Simulation summary

[r2SCAN+rVV10] NiMnCl6 [R-3, #148]: conventional cell volume (hexagonal axes) = 471.1 Å³, number of formula units Z = 3
[optB86b-vdW] V3CuN [Pm-3m, #221]: volume of the conventional unit cell (Z = 1) = 58.52 Å³
[r2SCAN+U] VSi2O6 [C2/c, #15]: unit cell volume (Z = 4) = 409.0 Å³, volume per atom = 11.36 Å³
[optB86b-vdW] CdI2-type RhTe2: volume of the unit cell = 72.42 Å³, number of formula units Z = 1